First-principles data

## YPd5Si (yttrium palladium silicide) [P4/mmm]
GGA-PBEsol results
density of states within about 0.2 eV of the Fermi level: 0.145 states/eV per atom
shear modulus (Hill average): 64.54 GPa
Young's modulus (Hill average): 171.0 GPa
elastic constant C11: 232.9 GPa
elastic constant C12: 150.0 GPa
elastic constant C13: 110.7 GPa

## Zr3Al2 intermetallic [P4/mbm], at 10 GPa
DFT-LDA results
density of states within about 0.2 eV of the Fermi level: 0.883 states/eV per atom

## CaZrBi2 intermetallic [R-3m], +2.4% uniaxial strain along [1-100]
GGA-PBEsol results
density of states within about 0.2 eV of the Fermi level: 0.276 states/eV per atom
mean Fermi velocity: 5.678 10⁵ m/s
energy relative to the unstrained cell: 2.633 meV/atom
uniaxial stress, positive in tension: 1.202 GPa

## MnSeTe [P3m1]
GGA-PBEsol results
density of states within about 0.2 eV of the Fermi level: 0.396 states/eV per atom
mean Fermi velocity: 4.856 10⁵ m/s
spin polarisation near the Fermi level: 63.25 %
largest spin moment on one atom: 3.646 μB